hexagonal HfZrN2 (space group P-6m2, hexagonal), vanadium dopant on a zirconium site, sublattice concentration 1/9 by SevenNet-0 (machine-learned potential) → energy of substitution 1.94 eV
orthorhombic KBaBi (space group Pnma, orthorhombic) by HSE06 hybrid DFT → ΔEf -0.82 eV atom⁻¹
Bi2GaReO8 (space group Pm) by r2SCAN meta-GGA → net spin moment 0.00 μ_B/atom
rhombohedral Sr3As2O3Te3 (space group R3m, rhombohedral) by r2SCAN+rVV10 → ΔEf -1.85 eV atom⁻¹
Ti–VO pair (threefold O site) in HfO2 at Δμ(O) = −4 eV by HSE06 hybrid DFT → thermal ionisation energy of the first trapped electron 2.48 eV, structural relaxation energy associated with the first electron 1.05 eV, vertical trap depth of the first electron 3.53 eV, effective U 0.724 eV, binding energy (BE) 0.527 eV
monoclinic TiSnSe4 (space group P2/m, monoclinic), 2D sheet, layer count 4 by DFT-LDA → cleavage energy 0.30 J/m2
tetragonal Tl2MgSiSe4 (space group I-42m, tetragonal) by an optimally tuned hybrid (PBE-based) → tuned short-range Fock exchange fraction α 31.5 %, spatial spread of the Wannier orbital on which the hybrid functional is tuned 3.05 Å²
Tc3N2 (space group R-3m) by r2SCAN meta-GGA → crystallographic density Dx 10.17 g/cm3, energy of cohesion 5.80 eV atom⁻¹, total DOS at the Fermi energy 0.492 per eV per atom
hexagonal LiPt (space group P-6m2, hexagonal) by PET-OMat-S (machine-learned potential) → lowest zone-centre optic mode frequency (negative when imaginary) 191.3 cm⁻¹
cubic Fe3CoN (space group Pm-3m, cubic) by r2SCAN meta-GGA → theoretical energy gap 0.00 eV
L21 ScPt2Sn by r2SCAN meta-GGA → total solar absorptance of a smooth, flat surface 36 %, quasi-static Q_LSPR (−ε1/ε2) at 633 nm 1.19, reflectance at 633 nm 67 %, light transmittance τv of a layer of thickness 10 nm under daylight illumination 53 %, polarization contrast in reflectance at 633 nm 0 points, ratio of the second-largest to the largest principal plasma energy 1
hexagonal iron monoantimonide (FeSb) (space group P63/mmc, hexagonal) by LAK (remark: not the ground state) → net spin moment 1.40 μ_B/atom
cubic potassium hydride (KH) (space group Fm-3m, cubic) by DFT (PBEsol) → low-frequency dielectric constant 7.6
Cs2AgLuCl6 (space group Fm-3m) by r2SCAN meta-GGA → mean atomic volume 30.1 Å3/atom
monoclinic MgMn4Co2Ni3 (space group Pm, monoclinic) by r2SCAN meta-GGA → ΔEf -0.21 eV atom⁻¹
Li3CoCr2O6 (space group C2/m) by r2SCAN+U → net spin moment 0.00 μ_B/atom
β-molybdenum diboride (space group R-3m, rhombohedral), +1% isotropic strain within the (0001) plane by PET-OMat-S (machine-learned potential) → energy difference ΔE with respect to the unstrained lattice 3.483 meV atom⁻¹, average in-plane stress (tensile positive) 5.934 GPa
CdCl2 (space group R-3m), sheet, 1 layer by CHGNet 0.3.0+D3(BJ) (machine-learned potential) → cleavage energy 0.16 J/m2
rhombohedral Pr2ScPt2 (space group R-3, rhombohedral) by PBEsol with Hubbard-I f levels → theoretical energy gap within Hubbard-I (either gapless or with a 4f level as a gap edge) 0.0 eV
cubic Lu2ReAl (space group Fm-3m, cubic) by r2SCAN meta-GGA → crystallographic density Dx 11.70 g/cm3, energy relative to the most stable decomposition products 212 meV atom⁻¹, energy of cohesion 5.10 eV atom⁻¹, total DOS at the Fermi energy 0.49 per eV per atom
LaBeC5 (space group Amm2) by r2SCAN meta-GGA → ΔEf 0.01 eV atom⁻¹
tetragonal GaOsO4 (space group P-421m, tetragonal) by r2SCAN meta-GGA → mean atomic volume 10.4 Å3/atom
10^19.3 cm⁻³ Si-doped BP from growth at 1100 °C and anion share 0 by r2SCAN → log10 of the free hole concentration p in cm⁻³ 19.30, acceptor ionisation energy 0.0762 eV, log10 of the compensating charge concentration in cm⁻³ 15.65, supersaturation (μ − μ_sat) -0.0974 eV
(2-1-12)-oriented trigonal LaTiSbO6 surface (space group P312, trigonal), against: Si by r2SCAN+rVV10 → surface IP from the functional used for the slab 7.62 eV, surface χ (same functional as the slab calculation) 4.14 eV
alpha-B (space group R-3m), at 7.5 GPa by DFT (PBEsol) → volume strain εV -3.162 %
rhombohedral Ce2Fe9Al8 (space group R-3m, rhombohedral) by DFT (PBE) → crystallographic density Dx 5.89 g/cm3, energy relative to the most stable decomposition products 70 meV atom⁻¹, energy of cohesion 4.52 eV atom⁻¹, total DOS at the Fermi energy 0.94 per eV per atom
orthorhombic BaMg2RhH8 (space group Pmmm, orthorhombic), wavelength: 633, thickness: 10 by PBEsol, from the optical spectrum → free-carrier plasma energy 3.49 eV
Ti2TcIn (space group P4/mmm) by linear response in r2SCAN → λe-ph 0.19
monoclinic Rb4WO5 (space group C2, monoclinic) by r2SCAN meta-GGA → mean atomic volume 20.5 Å3/atom
Na4ZnO3 (space group P-1) by HSE06 hybrid DFT → theoretical Eg (direct) 3.01 eV
Pb2Ru(CN)6 (space group P-3) by r2SCAN+rVV10 → mean atomic volume 16.5 Å3/atom
orthorhombic TiCoB (space group Pnma, orthorhombic) by DFT (PBE) → mean atomic volume 10.4 Å3/atom